Simulation summary

| crystal | symmetry | theory | remark | result |
|---|---|---|---|---|
| LiBiS | P21/m | r2SCAN+rVV10 | - | volume of the unit cell (Z = 2) 145.9 Å³; volume per atom 24.32 Å³ |
| Ag₃Zn₄F₁₂ | Im3̄, no. 204 | r2SCAN+rVV10 | - | volume of the unit cell (38 atoms) 482.6 Å³ |
| CaPdH₄ | Immm, no. 71 | PET-OMAD-S (machine-learned potential) | doubtful: it relaxed to a cell whose proportions differ from the given one's by over 8% | volume of the unit cell 123.4 Å³; number of formula units Z 2 |
| Ge3S5 | C2221 | r2SCAN+rVV10 | - | volume of the unit cell 3762 Å³; number of atoms in the cell 160; volume per atom 23.51 Å³ |
| SrCuP | P6̄m2, no. 187 | PET-OMat-S (machine-learned potential) | - | volume of the unit cell (3 atoms) 63.04 Å³ |
| Mg₃ZnO₄ | Pmmm, no. 47 | PBEsol | - | volume of the unit cell 75.51 Å³; number of formula units Z 1 |
| Ta₃W₂ | I4/mmm, no. 139 | PET-OMat-S (machine-learned potential) | - | volume of the unit cell (Z = 2) 173.1 Å³ |
| TaSi₂C₃ | P3m1, no. 156 | PBE | - | volume of the unit cell 141.4 Å³; number of atoms in the cell 12 |
| Pb5SSe4 | C2/m | HSE06 | - | volume of the unit cell 575.6 Å³; number of formula units Z 2 |
| Ti₃VMo₄Pd₄ | I4mm, no. 107 | PBEsol | - | volume of the unit cell 358.0 Å³; number of formula units Z 2 |
| MgS (magnesium monosulfide) | R3m, no. 160 | AM05 | - | volume of the unit cell (hexagonal axes, 18 atoms) 409.3 Å³; volume per atom 22.74 Å³ |
| KAuSe2 | P4/mbm | LDA | - | volume of the unit cell (Z = 2) 202.8 Å³; volume per atom 25.35 Å³ |
| Mg₃ZnSTe₃ | R3m, no. 160 | PBEsol | - | volume of the unit cell (hexagonal axes) 697.8 Å³; number of formula units Z 3 |
| Mn₂Pt₃Zn | P3̄m1, no. 164 | r²SCAN | not the ground state | volume of the unit cell (Z = 2) 176.9 Å³; volume per atom 14.74 Å³ |
| IrRh₂Ga₃ | P4/mmm, no. 123 | PBEsol | - | volume of the unit cell 81.21 Å³; number of formula units Z 1 |
| Ge2ScSb3Te4Se4 | Cm | PET-OMAD-S (machine-learned potential) | - | volume of the unit cell 782.5 Å³; number of atoms in the cell 28 |
| Zr2SiGeO8 | Pmmm | PBEsol | - | volume of the unit cell 130.8 Å³; number of formula units Z 1 |
| BeTe (beryllium telluride) | F4̄3m, no. 216 | PBEsol | - | volume of the unit cell 176.8 Å³; number of atoms in the cell 8; volume per atom 22.10 Å³ |
| Tb₂PbO | P4/nmm, no. 129 | vdW-DF-cx | - | volume of the unit cell 176.7 Å³; number of atoms in the cell 8 |
| InGa₂AlO₆ | P1, no. 1 | PBE | - | volume of the unit cell 114.2 Å³; number of formula units Z 1 |
| Ti₈Si₂Sb | C2/m, no. 12 | r²SCAN | - | volume of the unit cell (Z = 2) 367.4 Å³ |
| GaAl6Sb3As4 | C2/m | HSE06 | - | volume of the unit cell (Z = 2) 573.4 Å³ |
| LaO₂ | Fm3̄m, no. 225 | r2SCAN-L | - | volume of the unit cell 188.7 Å³; number of atoms in the cell 12; volume per atom 15.72 Å³ |
| antiperovskite Cr₃GaN | - | PBEsol | - | volume of the unit cell (5 atoms) 53.80 Å³ |